First-principles data

DFT-HSE06 run on elemental silicon (Si), complex formed by a substitutional In atom and C in an interstitial position finished: net spin moment (charge 0) = 1 μB, net spin moment (charge -1) = 0 μB
DFT-HSE06 run on cubic diamond (carbon), NV center finished: net spin moment (charge +1) = 0 μB, net spin moment (charge 0) = 1 μB, net spin moment (charge -1) = 2 μB, net spin moment (charge -2) = 1 μB
DFT-HSE06 run on zinc(II) oxide (ZnO), complex formed by Li replacing Zn and Mg replacing Zn finished: net spin moment (charge 0) = 1 μB, net spin moment (charge -1) = 0 μB
DFT-HSE06 run on 4H-carborundum (P6_3mc), complex formed by B replacing Si and F replacing C finished: net spin moment (charge +2) = 0 μB, net spin moment (charge 0) = 0 μB
DFT-HSE06 run on gallium(III) arsenide (GaAs), complex formed by B replacing Ga and Si replacing Ga finished: net spin moment (charge +1) = 0 μB
DFT-HSE06 run on hafnium zirconate (HfZrO4) (Pc), complex formed by Al replacing Zr and W replacing Hf, long-range-ordered alloy finished: net spin moment (charge +2) = 1 μB, net spin moment (charge +1) = 0 μB, net spin moment (charge 0) = 1 μB, net spin moment (charge -1) = 2 μB, net spin moment (charge -2) = 3 μB, net spin moment (charge -3) = 2 μB
DFT-HSE06 run on monoclinic gallia, complex formed by Hf replacing Ga and Li replacing Ga (remark: another spin is within 0.1 eV) finished: net spin moment (charge +2) = 3 μB
DFT-HSE06 run on hafnon (hafnium orthosilicate), complex formed by B replacing Si and H in an interstitial position finished: net spin moment (charge +1) = 1 μB, net spin moment (charge 0) = 0 μB, net spin moment (charge -2) = 0 μB
DFT-HSE06 run on alpha-aluminium oxide, complex formed by C replacing O and Cu in an interstitial position (remark: C_O–Cu_i(+4) may not be converged; a level of C_O–Cu_i may be missing) finished: net spin moment (charge +4) = 1 μB
DFT-HSE06 run on cubic yttrium(III) oxide, complex formed by Ge replacing Y and a native O interstitial (remark: the host may rearrange around Ge_Y–O_i(+3)) finished: net spin moment (charge +3) = 0 μB
DFT-HSE06 run on h-BN (P63/mmc), Mg on B's site next to Mg on B's site (remark: Mg_B–Mg_B can rearrange into a lower defect) finished: net spin moment (charge 0) = 0 μB, net spin moment (charge -2) = 0 μB
DFT-HSE06 run on 2H-molybdenum(IV) sulfide, complex formed by W replacing Mo and a Mo vacancy (remark: another spin is within 0.1 eV) finished: net spin moment (charge 0) = 0 μB, net spin moment (charge -1) = 1 μB, net spin moment (charge -2) = 2 μB
DFT-HSE06 run on cubic BAs (F-43m), Si on As's site next to a vacancy of As (remark: Si_As–v_As(-1) can rearrange into a lower defect) finished: net spin moment (charge -1) = 1 μB
DFT-HSE06 run on monoclinic hafnium dioxide (P2_1/c), complex formed by Al replacing Hf and Ta replacing Hf finished: net spin moment (charge +1) = 1 μB, net spin moment (charge 0) = 0 μB, net spin moment (charge -1) = 1 μB, net spin moment (charge -2) = 2 μB